We ran r2SCAN+U on the (011) surface of Ag2VO(P2O7) (P21/c) (ending in Ag (out of Ag2O) over half a plane of O, half a plane of O, AgO (out of Ag2O) and O) and found that its V magnetic moment (topmost sites, within atomic spheres) is 0.74 Bohr magnetons.

When the (10-12) surface of trigonal CoSnTeO6 (P-31c) (outermost layer 2 O, subsurface O) is calculated with r2SCAN+U, the Co magnetic moment (topmost sites, within atomic spheres) is 2.56 Bohr magnetons.

When the (310) surface of cubic MgFe2O4 (Fd-3m) (outermost layer half a layer of FeO2, subsurface O) is calculated with r2SCAN+U, the Fe magnetic moment (topmost sites, within atomic spheres) is 3.65 Bohr magnetons.

We ran r2SCAN+U+rVV10 on the (010) surface of monoclinic MnSO3·3H2O (outermost layer O (out of O2H), subsurface H, H, OH (out of O2H) and S) and found that its Mn magnetic moment (topmost sites, within atomic spheres) is 4.24 Bohr magnetons.